With r2SCAN meta-GGA, we obtain for zinc blende tin carbide a volume of the conventional unit cell of 128.9 Å³ and a number of atoms in the cell of 8.
With r2SCAN+rVV10, we obtain for YMnTe3 (Pnma) a volume of the conventional unit cell of 559.2 Å³ and a number of atoms in the cell of 20.
With MACE-MPA-0 (machine-learned potential), we obtain for Nb4As2O (P-6m2) a volume of the conventional unit cell of 115.0 Å³, a number of formula units Z of 1 and a volume per atom of 16.42 Å³.
Calculations on K4Cr4Te7Se (R3m) with HSE06 hybrid DFT yield a volume of the conventional unit cell (hexagonal axes) of 1368 Å³ and a number of atoms in the cell of 48.
Calculations on CdZnTe2 (P-4m2) with revPBE+D3 yield a volume of the conventional unit cell of 127.5 Å³ and a number of atoms in the cell of 4.
Calculations on Ba3Pb2 (P43212) with DFT-LDA yield a volume of the conventional unit cell (20 atoms) of 759.2 Å³ and a volume per atom of 37.96 Å³.
Calculations on HoRu3B2 (P6/mmm) with r2SCAN meta-GGA yield a volume of the conventional unit cell of 77.94 Å³ and a number of formula units Z of 1.
With revPBE+D3, we obtain for silicon pyrophosphate (SiP2O7) (Pa-3) a volume of the conventional unit cell (Z = 4) of 453.2 Å³ and a volume per atom of 11.33 Å³.
Calculations on antimony trifluoride (SbF3) (Fm-3m) with PET-MAD-S 1.6 (machine-learned potential) yield a volume of the conventional unit cell of 178.5 Å³ and a number of formula units Z of 4.
Calculations on ZrPtGa (P-62m) with MACE-MPA-0 (machine-learned potential) yield a volume of the conventional unit cell (Z = 3) of 160.8 Å³.
With DFT (PBEsol), we obtain for Ti5ZnCd2 (I4/mmm) a volume of the conventional unit cell (Z = 2) of 266.7 Å³ and a volume per atom of 16.67 Å³.
With r2SCAN meta-GGA, we obtain for Ti2Si2MoC5 (P3m1) a volume of the conventional unit cell of 119.8 Å³ and a number of formula units Z of 1.
With HSE06 hybrid DFT, we obtain for beta-NbNO a volume of the conventional unit cell of 126.7 Å³ and a number of atoms in the cell of 12.
Calculations on vacancy-ordered double perovskite cesium tin(IV) chloride with r2SCAN meta-GGA yield a volume of the conventional unit cell (Z = 4) of 1152 Å³ and a volume per atom of 32.00 Å³.
Calculations on Ta3Au3Zn3Al2Ga (P-1) with PET-OMat-S (machine-learned potential) yield a volume of the conventional unit cell of 390.8 Å³ and a number of atoms in the cell of 24.
Calculations on orthorhombic calcium hafnate with HSE06 hybrid DFT yield a volume of the conventional unit cell (Z = 4) of 254.4 Å³.
With LAK, we obtain for zinc-blende GaSb (F-43m) a volume of the conventional unit cell (8 atoms) of 245.3 Å³.
Calculations on MgCu4Sb (F-43m) with r2SCAN meta-GGA yield a volume of the conventional unit cell of 350.9 Å³ and a number of formula units Z of 4.
With DFT (PBEsol), we obtain for Pb3GeSi14C2 (Pm) a volume of the conventional unit cell of 411.0 Å³, a number of atoms in the cell of 20 and a volume per atom of 20.55 Å³.
With r2SCAN+D3, we obtain for rock-salt EuTe (Fm-3m) a volume of the conventional unit cell (8 atoms) of 275.9 Å³.
Calculations on VMoCr2C2 (Pm) with SevenNet-l3i5 (machine-learned potential) yield a volume of the conventional unit cell of 65.63 Å³ and a number of atoms in the cell of 6.
With r2SCAN meta-GGA, we obtain for silver gallium telluride (AgGaTe2) (I4/mcm) a volume of the conventional unit cell (Z = 4) of 427.8 Å³.
With r2SCAN meta-GGA, we obtain for YbGa4Ge2 (I4cm) a volume of the conventional unit cell (28 atoms) of 552.7 Å³ and a volume per atom of 19.74 Å³.
Calculations on tetragonal yttrium dicarbide (I4/mmm) with r2SCAN meta-GGA yield a volume of the conventional unit cell (6 atoms) of 83.57 Å³.
With SevenNet-l3i5 (machine-learned potential), we obtain for TaRuIrCo (Pmmm) a volume of the conventional unit cell of 57.12 Å³ and a number of formula units Z of 1.
Calculations on HgZn3S2Se2 (P3m1) with AM05+U yield a volume of the conventional unit cell of 176.9 Å³ and a number of atoms in the cell of 8.
With HSE06 hybrid DFT, we obtain for KRb2TiCl6 (R-3) a volume of the conventional unit cell (hexagonal axes) of 932.6 Å³ and a number of atoms in the cell of 30.
Calculations on Ir2WTiO8 (Pm) with CHGNet 0.3.0 (machine-learned potential) yield a volume of the conventional unit cell of 134.8 Å³, a number of formula units Z of 1 and a volume per atom of 11.23 Å³.
Calculations on Si3Ge (C2/m) with r2SCAN+SOC yield a volume of the conventional unit cell of 331.6 Å³, a number of formula units Z of 4 and a volume per atom of 20.72 Å³.
With DFT (PBE), we obtain for Mg2ZnO3 (P-3m1) a volume of the conventional unit cell of 58.73 Å³ and a number of atoms in the cell of 6.
Calculations on U2SbTe (P4/mmm) with r2SCAN meta-GGA yield a volume of the conventional unit cell of 128.8 Å³, a number of atoms in the cell of 4 and a volume per atom of 32.21 Å³.
Calculations on Pd5CdSe (P4/mmm) with PET-MAD-S 1.6 (machine-learned potential) yield a volume of the conventional unit cell (7 atoms) of 114.7 Å³.